We ran r2SCAN on Ag2 Ba2 Ca3 (C2/m) and found that its bulk resistivity times mean free path along the axis where the product is largest is 35.6 ×10⁻¹⁶ Ω m² and its transport spin polarization is -15 %.

We ran r2SCAN on Au1 Pd1 Sr6 (R3̄) and found that its bulk resistivity times mean free path along the axis where the product is largest is 40.3 ×10⁻¹⁶ Ω m² and its transport spin polarization is 4 %.